Simulation summary

r2SCAN gives Mo3Y2Ge4 (space group Pnma) a conventional cell volume (Z = 4) of 637.9 Å³ and a volume per atom of 17.72 Å³.
r2SCANh gives Ag8MnGa7O8S8 (space group P1) a conventional cell volume (32 atoms) of 593.0 Å³.
r2SCAN predicts that V3Mn4Ga (space group Pmmm) has a conventional cell volume (Z = 1) of 108.6 Å³.
r2SCAN gives Zn4KAs2P (space group P4/mmm) a conventional cell volume (Z = 1) of 168.3 Å³ and a volume per atom of 21.04 Å³.
PET-OMat-S (machine-learned potential) gives beta-Si3N4 a conventional cell volume of 148.6 Å³ and a number of formula units Z of 2.
LDA gives Pb3H4Br2 (space group P-3m1) a conventional cell volume of 178.9 Å³ and a number of formula units Z of 1.
r2SCAN gives Cu3Zn2Ga (space group P2/c) a conventional cell volume of 152.0 Å³ and a number of formula units Z of 2.
PBE predicts that NiNa2F6 (space group Fm-3m) has a conventional cell volume (Z = 4) of 454.5 Å³.
SevenNet-l3i5 (machine-learned potential) gives TaZrSi4 (space group Amm2) a conventional cell volume of 189.8 Å³ and a number of atoms in the cell of 12.
r2SCAN predicts that GeSiO4 (space group P321) has a conventional cell volume of 200.6 Å³ and a number of formula units Z of 2.
PBEsol predicts that PbGe3O8 (space group Immm) has a conventional cell volume of 254.1 Å³ and a number of atoms in the cell of 24.
r2SCAN+rVV10 predicts that Hg4NaSbSe3 (space group P-43m) has a conventional cell volume of 261.4 Å³ and a number of formula units Z of 1.
r2SCAN predicts that Cu2LaKAs2 (space group C2/m) has a conventional cell volume of 809.6 Å³, a number of formula units Z of 6 and a volume per atom of 22.49 Å³.
r2SCANh predicts that ZnCd5O6 (space group C2/m) has a conventional cell volume of 297.1 Å³, a number of formula units Z of 2 and a volume per atom of 12.38 Å³.
PBEsol predicts that AlGa2ScN4 (space group P-42m) has a conventional cell volume of 94.68 Å³ and a number of formula units Z of 1.
r2SCAN gives Ba2ScAuO6 (space group Fm-3m) a conventional cell volume of 549.0 Å³, a number of formula units Z of 4 and a volume per atom of 13.73 Å³.
optB88-vdW predicts that TaLaN2O (space group Fmmm) has a conventional cell volume (Z = 8) of 534.2 Å³ and a volume per atom of 13.35 Å³.
r2SCAN+rVV10 gives Fr2LiIrC6N6 (space group Fm-3m) a conventional cell volume of 1208 Å³ and a number of atoms in the cell of 64.
AM05 gives AlAgSc2 (space group P4/mmm) a conventional cell volume (4 atoms) of 77.06 Å³.
PBE predicts that TaAs (space group I41md) has a conventional cell volume (8 atoms) of 141.1 Å³.
r2SCAN predicts that Pd2Pt4Sb (space group P1) has a conventional cell volume of 222.2 Å³ and a number of formula units Z of 2.
r2SCAN gives ZnSe (space group R3m) a conventional cell volume (hexagonal axes, 18 atoms) of 409.5 Å³ and a volume per atom of 22.75 Å³.
PET-OMAD-S (machine-learned potential) gives HfCo2 (space group Fd-3m) a conventional cell volume (Z = 8) of 310.3 Å³ and a volume per atom of 12.93 Å³.
r2SCAN predicts that ordered AgCl0.5Br0.5 (space group I-42d) has a conventional cell volume of 456.0 Å³, a number of atoms in the cell of 16 and a volume per atom of 28.50 Å³.
r2SCAN+D3(BJ) predicts that SnGa3Pd2Sc6 (space group I4mm) has a conventional cell volume of 450.8 Å³ and a number of atoms in the cell of 24.
PBEsol gives IrNaS2 (space group P-3m1) a conventional cell volume of 71.29 Å³ and a number of formula units Z of 1.
HSE06 predicts that CuIn3P2S2 (space group P-4m2) has a conventional cell volume (8 atoms) of 188.8 Å³.
PBEsol predicts that Ir3Ti4 (space group C2/m) has a conventional cell volume of 413.3 Å³ and a number of formula units Z of 4.
SevenNet-0 (machine-learned potential) gives bcc Fe (space group Im-3m) a conventional cell volume (2 atoms) of 23.04 Å³ and a volume per atom of 11.52 Å³.
PBEsol gives NbTa3Mg8O18 (space group P3) a conventional cell volume (30 atoms) of 322.7 Å³.
r2SCAN gives ordered CaCl0.4Br1.6 (space group P4/n) a conventional cell volume of 829.2 Å³ and a number of atoms in the cell of 30.
PBEsol predicts that Sn4La3 (space group Cmcm) has a conventional cell volume of 839.7 Å³, a number of atoms in the cell of 28 and a volume per atom of 29.99 Å³.